Computed values

DFT-r2SCAN gives CaHf(PO4)2 (P-3m1) a V/N of 13.1 Å³ per atom.

Hartree-Fock predicts that ThTeF$_{2}$ (No. 59) (-2.4% uniaxial strain along [001]) has a wavenumber of the lowest-lying optical phonon at the Brillouin zone centre (negative if imaginary) of 63.29 cm⁻¹.

r2SCAN+rVV10 predicts that In$_{15}$PdAs$_{16}$ (No. 121) has a V/N of 27.7 Å³ per atom.

DFT-r2SCAN predicts that AmK$_{3}$Si$_{2}$O$_{7}$ (No. 63) has a per-atom electron population of the occupied Si(3p) states of 0.9, a centre of gravity of the occupied Si 3p states with respect to the top of the valence band of -5.82 eV, a per-atom electron population of the occupied O(2p) states of 5.1 and a centre of gravity of the occupied O 2p states with respect to the top of the valence band of -4.27 eV.

r2SCAN with HSE06 band edges gives the V$_\text{Zr}$ defect in TiZr$_{3}$Sr$_{4}$O$_{12}$ (No. 2) (site 1b at 0 0 0.5) (remark: further charges may be stable) a ZPL position for electron capture by a center of charge 0 of 2.70 eV and a classical electron capture barrier for charge state 0 of 0.02 eV.

DFT-r2SCAN predicts that the 121Sb Mössbauer parameters of RhPtSbO$_{6}$ (No. 163) has a Sb isomer shift δ (vs. InSb) of 6.70 mm/s, a Sb quadrupole coupling constant of -2.54 mm/s, a principal EFG component V$_{zz}$ at the Sb site of 5.79 ×10²¹ V/m² and an electric field gradient asymmetry η at the antimony nucleus of 0.00.

DFT-r2SCAN predicts that ordered Ga$_{0.125}$Al$_{0.875}$ (No. 225) has a mean atoms-in-molecules (AIM) charge on Ga of -0.93 e and a mean atoms-in-molecules (AIM) charge on Al of 0.13 e.

r2SCAN+rVV10 predicts that single-layer WS$_{2}$ supported on Ir (111) has a W$_{ad}$ (unrelaxed) of 1.25 J/m^2, an interlayer distance of 2.31 Å, a contact work function of 5.60 eV and a change in E$_{vac}$ after adding the 2D layer of -0.945 eV.

DFT-r2SCAN predicts that NiPd5Al2 (Pbam) has a per-atom electron population of the occupied Ni(3d) states of 8.7, a normalized first moment of the occupied Ni 3d projected density of states about E$_{F}$ of -1.89 eV, a per-atom electron population of the occupied Pd(4d) states of 9.3, a normalized first moment of the occupied Pd 4d projected density of states about E$_{F}$ of -3.21 eV, a per-atom electron population of the occupied Al(3p) states of 2.0 and a normalized first moment of the occupied Al 3p projected density of states about E$_{F}$ of -4.09 eV.

linear response in r2SCAN predicts that dipalladium silicide (No. 139) has an electron-phonon coupling strength from r²SCAN with any correction for spin-orbit interaction of 0.27.

DFT-r2SCAN predicts that MgIrGa2 (P21/c) has a Bader volume averaged over Mg sites of 6.1 Å³, a Bader volume averaged over Ir sites of 27.2 Å³ and a Bader volume averaged over Ga sites of 16.3 Å³.

r2SCAN+rVV10 predicts that C$_{4}$H$_{9}$NO$_{2}$ (No. 15) has an E$_{hull}$ of 68 meV atom⁻¹, a cohesive energy of 4.36 eV/atom and a density ρ of 1.33 g cm⁻³.

DFT-r2SCAN predicts that ZrRh6Al5 (Cmmm) has a reflectivity for light of wavelength 450 nm of 43 %, a reflectivity for light of wavelength 550 nm of 44 %, a reflectivity for light of wavelength 633 nm of 48 % and a reflectivity for light of wavelength 650 nm of 48 %.

r2SCAN+rVV10 gives AgRb$_{3}$Cs$_{4}$Cl$_{8}$ (No. 12) an E$_{hull}$ of 72 meV atom⁻¹, a cohesive energy of 3.25 eV/atom and a density ρ of 3.42 g cm⁻³.

DFT-r2SCAN predicts that Sm₃AgSiS₇ (P6₃, no. 173) has a vib. free energy (50 K) of 39 meV atom⁻¹, a vib. free energy (100 K) of 35 meV atom⁻¹, a vib. free energy (200 K) of 19 meV atom⁻¹, a vib. free energy (298 K) of -8 meV atom⁻¹, a vib. free energy (600 K) of -132 meV atom⁻¹ and a vib. free energy (1000 K) of -354 meV atom⁻¹.

optB86b-vdW predicts that Hg$_{2}$PdK$_{2}$ (No. 64) has a density ρ of 6.50 g cm⁻³, a decomposition energy (negative if stable) of 10 meV atom⁻¹ and a DOS(E$_{F}$) of 0.38 per eV per atom.